Sc2CuAl3 (P63/mmc, no. 194) was studied in r2SCAN, where its net magnetic moment per formula unit equals 0.00 μB. MnZrO3 (R-3) was studied in r2SCAN+U, where its net magnetic moment equals 0.00 μB per formula unit. Within r2SCAN, Re3Mn3In2C2 (Pmmm, no. 47) (remark: not the ground state) is found to have a net moment of 9.37 μB per formula unit. V2O5 (Fdd2, no. 43) was studied in r2SCAN+rVV10, where its total magnetic moment per formula unit equals 0.00 μB. Zr4Os3Cl2 (I4/mmm, no. 139) was studied in PBE, where its magnetic moment equals 0.00 μB per formula unit. Within BEEF-vdW, NiIn2S4 (C2/m, no. 12) is found to have a magnetic moment of 0.00 μB/formula unit. Within r2SCAN, Sm3NbO7 (Cmcm) (remark: 4f moments left out) is found to have a magnetic moment per formula unit of 0.00 μB. Within PBE+U, K2NiC2O6 (Fdd2, no. 43) (remark: another spin order may be lower) is found to have a magnetic moment per formula unit of 2.00 μB. V2S3Se (P3m1) was studied in PBEsol (remark: another spin order may be lower), where its net magnetic moment per formula unit equals 1.21 μB. Within r2SCAN+D4, SiH2Br2 (Cmc21) is found to have a net magnetic moment per formula unit of 0.00 μB. CsBeScTe3 (Cmcm) was studied in r2SCAN, where its magnetic moment per formula unit equals 0.00 μB. Within r2SCAN, YBiH2 (P63/mmc, no. 194) is found to have a total magnetic moment of 0.00 μB/formula unit.